First-principles data

HSE06 gives Sn3MnO [Pm-3m] (remark: another spin order may be lower) a net moment per formula unit of 4.54 μB.
r2SCANh gives BiIn8Ga16Al7O48 [C2] a net moment per formula unit of 0.00 μB.
r²SCAN gives KCuZrSeS₂ [Cmcm] a net moment per formula unit of 0.00 μB.
SCAN gives TiWS2Te2 [P-6m2] a net moment per formula unit of 0.15 μB.
r²SCAN predicts that GdHI [P-6m2] has a net moment per formula unit of 7.9 μB.
r²SCAN predicts that Sr₂MnOS₃ [P1] has a net moment per formula unit of 0.00 μB.
r²SCAN predicts that Zr₈ON₈ [P3m1] has a net moment per formula unit of 0.00 μB.
r²SCAN predicts that MnFeCo₆B₄ [Amm2] (remark: another spin order may be lower) has a net moment per formula unit of 13.26 μB.
r2SCAN+rVV10 gives Ba3BiO3Br3 [Pnma] a net moment per formula unit of 0.00 μB.
r²SCAN predicts that Sr₃Ni₄Ge₄ [Immm] has a net moment per formula unit of 0.00 μB.
PBE+U gives Ba2NiSbO6 [Fm-3m] a net moment per formula unit of 2.99 μB.
HSE06 gives AgBiO2 [R-3m] a net moment per formula unit of 0.00 μB.